Q: What does HSE06 + SOC give for conduction electrons in MgGeSe₂ (P3̄m1)?
A: The (PF/τ)_max (300 K, abs(S) ≥ 100 μV/K) is 2.4 ×10¹⁰ W/(m K² s) and the (PF/τ)_max (600 K, abs(S) ≥ 100 μV/K) is 61 ×10¹⁰ W/(m K² s).

Task: estimate the r2SCAN+rVV10 result for the (001) surface of Ag2HgSiTe4 (I-42m) (remark: may be polar).
Answer: specific surface energy 0.87 J m-2

Task: estimate the r2SCAN meta-GGA result for Cu₂Ca₃Si₃ (Cmcm).
Answer: CIE L* 76, a* (CIELAB colour) -2, b* value 6 and metric chroma C*_ab 6

Q: What does r2SCAN meta-GGA give for Au₅Ag₆Pt (C2/m)?
A: The calculated band-gap energy (incl. SOC) is 0.00 eV.

Task: estimate the r2SCAN+rVV10 result for In₂Se₃ (indium(III) selenide) (R3̄).
Answer: shortest In–Se distance 2.72 angstrom

Task: estimate the r2SCAN+rVV10 with HSE06 band edges result for orthorhombic CoAsS (010)/cubic K₂O (111).
Answer: valence band lineup (CoAsS measured from K₂O) -0.55 eV and conduction band lineup (CoAsS measured from K₂O) -1.98 eV

Q: What does r2SCAN meta-GGA give for Bi₂LuO₄Br (P4/mmm) (temp. 600 K)?
A: The third- to second-order force ratio F_3/F_2 in percent at classical thermal displacements is 21, the four-phonon percentage of the total scattering rate of heat-carrying phonons is 16 and the percentage contribution of tunneling to thermal conductivity is 12.

Q: What does r2SCAN + SOC give for PtBa₂O₃ (Immm) (remark: The undoped crystal's own electrons and holes change the coefficient by 10 μV/K or more up to 10¹⁸ per cm³ at 300 K, up to 10²⁰ at 600 K and up to 10²⁰ at 900 K, and the second set's often at heavier doping and lower temperature too. Those values, of which some even have their sign reversed, hang on the gap, and on giving electrons and holes the same relaxation time. r2SCAN usually makes a gap too narrow. HSE06 gives these bands a gap of 1.71 eV)?
A: The undoped electrical conductivity over relaxation time at 300 K is 0.0041 ×10¹⁸ per Ω m s, the undoped electrical conductivity over relaxation time at 600 K is 0.50 ×10¹⁸ per Ω m s and the undoped electrical conductivity over relaxation time at 900 K is 3.0 ×10¹⁸ per Ω m s.

Task: estimate the vdW-DF3-opt1 result for Pd₂Te₃ (R3̄m).
Answer: mean atomic volume 23.3 A^3/atom

Task: estimate the r2SCAN+rVV10 result for Sc₂Tl₂TeS₆ (C2/m).
Answer: formation enthalpy -1.15 eV per atom

Q: What does r2SCAN+U give for NpTlNaCl₆ (P3̄1c)?
A: The n(Tl 6s) per atom summed over filled states is 2.0, the VBM-referenced center of mass of the occupied Tl 6s partial DOS is -2.69 eV, the n(Tl 6p) per atom summed over filled states is 0.6, the n(Np 6d) per atom summed over filled states is 2.1, the n(Np 5f) per atom summed over filled states is 3.8 and the VBM-referenced center of mass of the occupied Np 5f partial DOS is -0.91 eV.

Q: What does HSE06 + SOC give for conduction electrons in rh-indium oxide?
A: The S at carrier concentration 1e+18 cm⁻³ and T = 600 K is -382 μV/K, the S at carrier concentration 1e+19 cm⁻³ and T = 600 K is -194 μV/K and the S at carrier concentration 1e+20 cm⁻³ and T = 600 K is -60 μV/K.

Q: What does DFT (PBEsol) give for LiNbO3-type zinc metagermanate (R3c)?
A: The static relative permittivity is 18.9.

Task: estimate the r2SCAN meta-GGA result for Fe₂SiS₄ (iron silicon sulfide) (Pnma).
Answer: mean atoms-in-molecules (AIM) basin volume for Fe 11.1 Å³, mean atoms-in-molecules (AIM) basin volume for Si 5.9 Å³ and mean atoms-in-molecules (AIM) basin volume for S 24.8 Å³

Task: estimate the r2SCAN+rVV10 result for VSe₂Br₂ (P1̄).
Answer: net magnetization 0.00 Bohr magnetons per atom

Q: What does HSE06 hybrid DFT give for SnCuAu₂ (R3m)?
A: The mean atomic volume is 19.1 A^3/atom.